First-principles data

Formula & Space group & Functional & E_form [eV/atom] \\
\hline
PdSi3P4 & I-42m & r2SCAN+rVV10 & -0.25 \\